Computed values

At the hybrid DFT (HSE06) level, Cu3MoO6 (space group #1) shows a computed E_g^dir of 2.89 eV.

According to r2SCAN+U, La2CuFeO6 (space group #87) has a computed E_g^dir of 1.07 eV.

At the hybrid DFT (HSE06) level, Zn2SnS4 (space group #121) shows a computed E_g^dir of 2.80 eV.

According to hybrid DFT (HSE06), Ag2SnTeI2 (space group #160) has a computed E_g^dir of 1.61 eV.

According to r2SCAN+rVV10, NaPd2AlO6 (space group #146) has a computed E_g^dir of 1.82 eV.

According to r2SCAN+rVV10, LiBePS4 (space group #112) has a computed E_g^dir of 3.16 eV.

According to hybrid DFT (HSE06), cesium beryllium phosphate (space group #216) has a computed E_g^dir of 7.45 eV, a volumetric mass density of 3.95 g/cm³ and a decomposition energy ΔE_d (compound minus competing phases) of 73 meV/atom.

According to hybrid DFT (HSE06), TlSmO2 (space group #166) (remark: 4f levels left out) has a computed E_g^dir of 2.48 eV.

According to hybrid DFT (HSE06), Rb2CdCl4 (space group I4/mmm) has a computed E_g^dir of 5.00 eV.

At the r2SCANh level, cadmium dolomite (MgCd(CO3)2) shows a computed E_g^dir of 6.30 eV, a volumetric mass density of 4.17 g/cm³ and a decomposition energy ΔE_d (compound minus competing phases) of -6 meV/atom.

According to hybrid DFT (HSE06), BiB2O3F3 (space group P1) has a computed E_g^dir of 7.21 eV, a volumetric mass density of 4.52 g/cm³ and a decomposition energy ΔE_d (compound minus competing phases) of 55 meV/atom.

Measurements on AgGaTe2 (I-42d) find a band gap of 1.32 eV (chalcopyrite, 298 K, direct) and a density of 6.05 g/cm³ (chalcopyrite, X-ray). According to hybrid DFT (HSE06), chalcopyrite silver gallium telluride has a computed E_g^dir of 1.19 eV, a volumetric mass density of 5.82 g/cm³ and a decomposition energy ΔE_d (compound minus competing phases) of -62 meV/atom.

According to hybrid DFT (HSE06), K3MoOHS4 (space group #31) has a computed E_g^dir of 2.79 eV.

According to hybrid DFT (HSE06), matlockite-type BaClF (space group P4/nmm) has a computed E_g^dir of 6.83 eV.

According to hybrid DFT (HSE06), VH2BO5 (space group #2) has a computed E_g^dir of 4.57 eV.

In the lab, TlBiS2 (R-3m) shows a band gap of 0.4 eV. At the hybrid DFT (HSE06) level, TlBiS2 (space group P63/mmc) shows a computed E_g^dir of 1.00 eV.